DFT results

tetragonal YAgIn5 (P4/mmm) was studied in r²SCAN, where its colour CIELAB (L*) equals 86, its colour CIELAB (a*) equals 1, its colour CIELAB (b*) equals 3 and its colour CIELAB (C*) equals 3. Within r²SCAN, hexagonal La2Pd6Sb3 (P-62m) is found to have a colour CIELAB (L*) of 78, a colour CIELAB (a*) of -1, a colour CIELAB (b*) of 7 and a colour CIELAB (C*) of 7. Within r²SCAN, monoclinic Sc6AlP2Se3 (C2/m) is found to have a colour CIELAB (L*) of 65, a colour CIELAB (a*) of 4, a colour CIELAB (b*) of 5 and a colour CIELAB (C*) of 6. Within r2SCAN+rVV10, tetragonal Y4ZrSb5 (I4/m) is found to have a colour CIELAB (L*) of 71, a colour CIELAB (a*) of -1, a colour CIELAB (b*) of 1 and a colour CIELAB (C*) of 2.